Calculated properties

compound, space group, method, depth of the self-trapped hole's level [eV], hole self-trapping energy [eV]
SiCH4Br, "Pbca, orthorhombic", r2SCAN+rVV10, 1.27, 0.49